Calculated properties

## V0.75Ti0.25O2 (space group C2/m), random alloy
r2SCAN+U results
energy of mixing: 4.8 meV atom⁻¹
interaction parameter Ω: 0.077 eV per shared site
total spin moment per atom: 0.25 μB per atom
calculated density: 3.93 g/cc
relative volume deviation from Vegard's law: 0.4 %

## BaxSr1−xS3 (x = 0.5) (space group P-42_1m), chemically disordered alloy
r2SCAN+rVV10 results
energy of mixing: 4.2 meV atom⁻¹
interaction parameter Ω: 0.067 eV per shared site
calculated density: 3.71 g/cc
relative volume deviation from Vegard's law: 0.3 %